Formula, Symmetry, System, Functional, Remark, Result
RhAg4Zn5, "P4/mmm, tetragonal", -, r²SCAN, -, states at the Fermi level per eV per atom of its element (Rh 4d) 0.34; states at the Fermi level per eV per atom of its element (Ag 4d) 0.034; states at the Fermi level per eV per atom of its element (Zn 3d) 0.006
InSb2Se3, "C2/m, monoclinic", -, r²SCAN+rVV10, -, energy of formation -0.23 eV per atom
Pd2PtCd, Cmmm, -, r²SCAN, -, mean Bader basin volume (Pd) 15.6 Å³; mean Bader basin volume (Pt) 17.8 Å³; mean Bader basin volume (Cd) 14.4 Å³
ScTi3, "P6_3/mmc, hexagonal", -, BEEF-vdW, -, volume 18.7 Å³ per atom
Pb2Cd2S3Te, "Pm, monoclinic", -, HISS, -, volume 30.1 Å³ per atom
ErCuW2O8, "P-1, triclinic", -, r²SCAN, -, shear modulus 52.7 GPa; Young's modulus 135 GPa; Poisson ratio 0.28; density 7.94 g/cm³; hydrostatic bulk modulus 89.9 GPa; universal anisotropy index 1.3
SrCoAgP, "P4/nmm, tetragonal", -, r²SCAN, -, net moment 0.00 μB per atom
Ba2TiSnO6, "Fm-3m, cubic", conduction electrons, HSE06 + SOC, -, Seebeck coefficient at 300 K (doping 1e+18 per cm³) -472 μV/K; Seebeck coefficient at 300 K (doping 1e+19 per cm³) -279 μV/K; Seebeck coefficient at 300 K (doping 1e+20 per cm³) -124 μV/K
defect chalcopyrite zinc thiogallate, "I-4, tetragonal", "fluorine at the sulfur position, in the growth limit that most favours this defect", r²SCAN with HSE06 band edges, -, formation energy with Fermi level in mid gap 1.10 eV
LaBiTc2O10, "P1, triclinic", -, r²SCANh, -, calculated least direct gap 3.31 eV; calculated band gap with spin-orbit coupling 3.25 eV; density 5.30 g/cm³; energy above competing phases 9 meV/atom
CsMoHP2O9, "P2_1/c, monoclinic", -, r²SCAN, -, "electrons per atom (filled shells, P 3p) 1.1; band centre from the valence band top (filled shells, P 3p) -5.19 eV; electrons per atom (filled shells, O 2p) 4.9; band centre from the valence band top (filled shells, O 2p) -2.54 eV"
Mn2FeCoC4, "I-4, tetragonal", in the Mn2FeCoN4 lattice, PBEsol, -, net moment 0.12 μB per atom
BaCa2LaAg4, "R-3m, rhombohedral", -, r²SCAN, -, bulk modulus 34 GPa
C12H6Cl2N4O5, "P-1, triclinic", -, r²SCAN+rVV10, -, "electrons per atom (filled shells, N 2p) 2.3; band centre from the valence band top (filled shells, N 2p) -6.46 eV; electrons per atom (filled shells, Cl 3p) 5.0; band centre from the valence band top (filled shells, Cl 3p) -2.83 eV"
ZrPdIn5, "P4/mmm, tetragonal", -, r²SCAN, -, elastic constant (C11) 123 GPa; elastic constant (C12) 51.0 GPa; elastic constant (C13) 69.9 GPa; elastic constant (C33) 129 GPa; elastic constant (C44) 23.3 GPa; elastic constant (C66) 22.9 GPa
Fr2CaCl4, I4/mmm, -, r²SCAN+rVV10, -, energy above hull 8 meV/atom; density 4.16 g/cm³; formation energy with spin-orbit coupling -2.548 eV/atom
NpAsTe, P4/nmm, +1% uniaxial strain along [001], LDA, -, density of states within about 0.2 eV of the Fermi level 2.950 states/eV per atom; spin polarisation near the Fermi level 92.92 %; largest spin moment on one atom 3.531 μB
CsAgPuS3, "Cmcm, orthorhombic", -, r²SCAN+rVV10, -, mean electron mass 7.60 electron masses
La2GeI2, "R-3m, rhombohedral", "nitrogen at the germanium position, in the growth limit that most favours this defect", r²SCAN+rVV10 with HSE06 band edges, -, formation energy with Fermi level at valence band top (charge +1) 0.91 eV; formation energy with Fermi level at valence band top (charge 0) 1.60 eV
ZrRuIn, "Cmcm, orthorhombic", -, WC, -, density of states within about 0.2 eV of the Fermi level 0.714 states/eV per atom
monoclinic Cu2GeSe3(010) with an orthorhombic Bi2S3(100) overlayer, -, -, r²SCAN+rVV10, -, work of separation 0.44 J/m²; shortest distance across 2.27 Å; interface dipole -0.09 eV
HfFeSb, "P6_3mc, hexagonal", -, WC, -, net moment 0.30 μB per atom
InRhF6, "C2/m, monoclinic", -, HSE06, -, calculated layer band gap 4.00 eV
KNa3Br4, Cmmm, -, r²SCAN+rVV10, -, electron density of states mass 0.35 m_e; effective density of conduction states at 300 K 5.1e+18 per cm³; distance to the next conduction band 1.78 eV; hole mass 2.9 m_e; hole density of states mass 4.7 m_e; effective density of valence states at 300 K 2.6e+20 per cm³
vysotskite (palladium sulfide), -, "neodymium at the palladium position, 4j position, fractional coordinates 0.47, 0.26, 0, at the defect's most favourable allowed chemical potentials", r²SCAN with HSE06 band edges, further charges may be stable, formation energy with Fermi level at valence band top (charge +1) 0.40 eV; formation energy with Fermi level at valence band top (charge 0) 1.24 eV
PrCoSb2, P4/nmm, -, r²SCAN, "metallic, and in good metals electrons carry most of the heat", bulk over shear modulus 1.80; longitudinal sound speed 4.07 km/s; transverse sound speed 2.30 km/s; mean sound speed 2.56 km/s; Debye temperature 264 K; minimum lattice thermal conductivity 0.58 W/(m K)
MgInAlTe4, "I-4, tetragonal", "zinc at the indium position, in the growth limit that most favours this defect", r²SCAN+rVV10 with HSE06 band edges, further charges may be stable, formation energy with Fermi level in mid gap 0.38 eV
CaNiCuP2, "I-4m2, tetragonal", -, r²SCAN, -, resistivity times mean free path along worst axis 18.0 ×10⁻¹⁶ Ω m²
YPt4In4, "P6_3/mmc, hexagonal", "neutral indium vacancy, Wyckoff position 4f (1/3, 2/3, 0.54), In-rich conditions", r²SCAN, -, defect formation energy 2.10 eV
Ca2ScZrBi4, "P2/m, monoclinic", -, r²SCAN+rVV10, -, volume 29.8 Å³ per atom
Nd3ScO6, R-3, -, r²SCAN, 4f levels left out, calculated band gap 4.81 eV
Ni2ZrSnO6, "R3, rhombohedral", -, r²SCAN+U, -, shear modulus 85.2 GPa; Young's modulus 222 GPa; Poisson ratio 0.31; density 6.27 g/cm³; hydrostatic bulk modulus 190 GPa; universal anisotropy index 0.09